Simulation summary

Mg₂SnGeN₄ in No. 31, Sb on the Ge site (Sb_Ge)
functional: r2SCAN with HSE06 band edges
transition level above valence band (+1/0): 2.70 eV
transition level below conduction band (+1/0): 0.03 eV

Y2(CN2)3 in C2/m, P on N's site, site 4i at 0.01 0 0.24
functional: r2SCAN with HSE06 band edges
remark: further charges may be stable
transition level above valence band (+4/+2): 0.19 eV
transition level below conduction band (+4/+2): 3.38 eV
transition level above valence band (+1/0): 1.16 eV
transition level below conduction band (+1/0): 2.41 eV

NdMoO₄Br in No. 2, Nb on the Mo site (Nb_Mo), crystallographic site 2i, (x, y, z) = (0.27, 0.59, 0.63)
functional: r2SCAN with HSE06 band edges
remark: further charges may be stable; 4f levels left out
transition level above valence band (0/-1): 1.08 eV
transition level below conduction band (0/-1): 1.99 eV

HfZr3O8 in I-42m, Zr on Hf's site
functional: DFT-HSE06
transition level above valence band (+2/0): 1.29 eV
transition level below conduction band (+2/0): 4.55 eV

LN-type ZnTiO₃, interstitial O (Oᵢ)
functional: r2SCAN with HSE06 band edges
transition level above valence band (+2/+1): 0.63 eV
transition level below conduction band (+2/+1): 3.94 eV
transition level above valence band (+1/0): 1.21 eV
transition level below conduction band (+1/0): 3.35 eV
transition level above valence band (0/-2): 2.34 eV
transition level below conduction band (0/-2): 2.23 eV

GaAs, O–Mg complex (O_As–Mg_Ga)
functional: DFT-r2SCAN
transition level above valence band (0/-1): 0.95 eV
transition level above valence band (-1/-2): 1.04 eV

Ga3AlO6 in P-1, Mg on Ga's site, site 2i at 0.08 0.32 0.19
functional: r2SCAN with HSE06 band edges
remark: further charges may be stable
transition level above valence band (0/-1): 1.33 eV
transition level below conduction band (0/-1): 3.30 eV

ZnGa₂SiAs₄ in No. 121, Pm on the Zn site (Pm_Zn)
functional: r2SCAN with HSE06 band edges
remark: 4f levels left out
transition level above valence band (+1/0): 1.62 eV
transition level below conduction band (+1/0): 0.06 eV

ordered Hf₀.₅Zr₀.₅O₂ in No. 7, Y–Y complex (Y_Zr–Y_Hf), modeled as an ordered alloy
functional: PBE0
remark: the host may rearrange around Y_Hf–Y_Zr(+2); the host may rearrange around Y_Hf–Y_Zr(+1)
transition level above valence band (+2/+1): 0.82 eV

PrOBr in P4/nmm, Pr vacancy
functional: DFT-HSE06
remark: 4f levels left out
transition level above valence band (+3/+2): 0.55 eV
transition level below conduction band (+3/+2): 4.97 eV
transition level above valence band (+2/+1): 0.70 eV
transition level below conduction band (+2/+1): 4.83 eV
transition level above valence band (+1/-1): 1.45 eV
transition level below conduction band (+1/-1): 4.08 eV

fibrous red P, interstitial Li atom (Liᵢ)
functional: r2SCAN+rVV10 with HSE06 band edges
transition level above valence band (+1/0): 2.25 eV
transition level below conduction band (+1/0): 0.10 eV

HgGa4P4Se in R3m, Ga on Hg's site
functional: r2SCAN with HSE06 band edges
transition level above valence band (+1/0): 1.62 eV
transition level below conduction band (+1/0): 0.01 eV
transition level above valence band (0/-1): 1.63 eV
transition level below conduction band (0/-1): 0.01 eV